Calculated properties

Within r2SCAN with HSE06 band edges, Cl on O's site in delafossite AgScO2 (space group R-3m) (in equilibrium with the phases into which the crystal would decompose) (remark: further charges may be stable) is found to have a formation energy with Fermi level in mid gap of 2.99 eV. Within r2SCAN+rVV10 shifted to the HSE06 gap, CsCuS6 (space group P-1, no. 2) is found to have a calculated onset above band gap of 0.23 eV, an onset of direct absorption at 10 per μm of 2.84 eV, a direct absorption at 589 nm of 1.1 per μm and an efficiency of an ideal solar cell 0.5 μm thick by direct absorption of 16.8 %. Ni2Co7 (space group Immm, no. 71) was studied in PBEsol+DMFT, where its largest lasting moment of a d shell in the paramagnet equals 0.953 μB, its largest instantaneous moment of a d shell equals 1.661 μB and its mass enhancement of the quasiparticles equals 2.356. LaNbRu (space group P4/nmm) was studied in DFT (r2SCAN), where its wavelength (dip in reflectance) equals 440 nm and its reflectance (dip in reflectance) equals 52 %.